First-principles data

BeZn3Se4 (space group I-42m) by r²SCAN → vibrational free energy (50 K) 35 meV/atom, vibrational free energy (100 K) 32 meV/atom, vibrational free energy (200 K) 13 meV/atom, vibrational free energy (298 K) -15 meV/atom, vibrational free energy (600 K) -145 meV/atom, vibrational free energy (1000 K) -376 meV/atom
SnKCsS3 (space group C2/m) by r2SCAN+rVV10 → energy above hull 0.0 meV/atom, cohesive energy 3.53 eV/atom, density 3.30 g/cm³, formation energy with spin-orbit coupling -1.131 eV/atom
RuNbTi (space group I4mm) by HSE06 → calculated band gap 0.0 eV
In3FrBr8 (space group P-3m1) by r2SCAN+rVV10 → energy above hull 106 meV/atom, density 3.50 g/cm³, formation energy with spin-orbit coupling -1.049 eV/atom